Computed values

Formula; Space group; Functional; Result
Ag2CuF4; I4/mmm; r2SCAN+U; "zz component of the Ag electric-field-gradient tensor in its principal axis system -5.04 ×10²¹ V/m²; EFG asymmetry (Ag) 0.00; zz component of the Cu electric-field-gradient tensor in its principal axis system 28.0 ×10²¹ V/m²; EFG asymmetry (Cu) 0.00; modulus of the copper nuclear quadrupole coupling e²Qq/h 149 MHz; highest Cu NQR frequency 74.5 MHz"
SnSe2(0001) (P-3m1)/CaZn2P2(0001) (P-3m1) heterostructure; -; r2SCAN+rVV10 with HSE06 band edges; "VBO (SnSe2 relative to CaZn2P2) -1.04 eV; CBO (SnSe2 relative to CaZn2P2) -1.27 eV"
BaSn2Te3; C2/c; r2SCAN+rVV10; "electron DOS mass mde 1.4 m_0; Nc at 300 K 4e+19 cm⁻³; energy difference between the first and second conduction bands 0.11 eV; hole mass 0.37 m_0; hole DOS effective mass 0.53 m_0; valence-band effective DOS at 300 K 9.8e+18 cm⁻³"
Li2O2; Pnma; r2SCAN meta-GGA; "lithium phonon band centre 406 cm⁻¹; oxygen phonon band centre 393 cm⁻¹"
Ba6As2NS; P21/c; r2SCAN+rVV10; "worst-axis resistivity scaling figure of merit ρ0 × λ 181 ×10⁻¹⁶ Ω m²; transport spin polarization 66 %"
ZnTeO4; Pbcn; r2SCAN meta-GGA; ΔEf -1.3 eV/atom
C15H16N2; P-1; r2SCAN+rVV10; "shear elastic modulus 5.0 GPa; Young's modulus 13.2 GPa; Poisson's ratio 0.31; D_calc 1.28 g/cc; bulk modulus 11.1 GPa; universal elastic anisotropy index 2.0"
PbCe2ThGe4O16; P1; r2SCAN meta-GGA; "D_calc 6.96 g/cc; ΔE vs. competing phases 113 meV/atom; cohesive energy Ec 5.61 eV/atom"